First-principles data

crystal; space group; theory; result
Zr₃Nb₂Ge₃B; #193; r²SCAN; cell volume V (Z = 2) 302.2 Å³
sodium cerium copper fluoride NaCeCu₂F₈; #97; r2SCAN+U; "volume of the unit cell 313.7 Å³; number of atoms in the cell 24"
rock-salt MnO; #225; PBE; "volume of the unit cell (Z = 4) 87.28 Å³; volume per atom 10.91 Å³"
Ba3Al2O6; I4/mmm; MACE-MPA-0 (machine-learned potential); volume of the unit cell (Z = 2) 335.9 Å³
CaIr2; P63/mmc; r²SCAN; "cell volume V 212.3 Å³; number of formula units Z 4"
scandium boride Sc₂B; #164; r²SCAN; "unit cell volume 207.6 Å³; number of formula units Z 4"
intermetallic SrCo₂Ga₅; #71; PET-OMat-S (machine-learned potential); "cell volume V 285.7 Å³; number of atoms in the cell 16; volume per atom 17.85 Å³"
LiAg3TiSe3S; R3m; r²SCAN; conventional cell volume (hexagonal axes, Z = 3) 673.5 Å³
rock-salt ZnS; #225; PBEsol+D3(BJ); unit cell volume (8 atoms) 122.0 Å³
tin carbide Sn₄C; #11; r²SCAN; volume of the conventional unit cell (Z = 16) 2455 Å³
C; #96; PBEsol; "unit cell volume 66.66 Å³; number of atoms in the cell 12; volume per atom 5.555 Å³"
potassium gold oxide KAuO; #194; SevenNet-0 (machine-learned potential); "cell volume V 126.6 Å³; number of atoms in the cell 6"
magnesium copper silver iodide MgCuAgI₄; #40; HSE06; "unit cell volume 1021 Å³; number of atoms in the cell 28"
calcium silver gallium sulfide CaAg₂GaS₄; #121; PBEsol; "volume of the conventional unit cell 322.0 Å³; number of atoms in the cell 16; volume per atom 20.12 Å³"
intermetallic RuCuCo; #25; PET-OMat-S (machine-learned potential); "volume of the conventional unit cell 74.04 Å³; number of formula units Z 2"
Cs₂SiSe₄; #12; PBE; "conventional cell volume 1076 Å³; number of formula units Z 4; volume per atom 38.44 Å³"